Simulation summary

crystal & symmetry & functional & spin-spiral energy gain over the lowest collinear state [meV per magnetic atom] & canting angle from collinear alignment of the spin spiral's closest spins that rotate relative to each other [°] & spin-spiral rotation angle per unit length [° per nm] \\
\hline
BaFeSi$_4$O$_{10}$ & P4/ncc, No. 130 & r2SCAN+U & 0.0 & 0.00 & 0 \\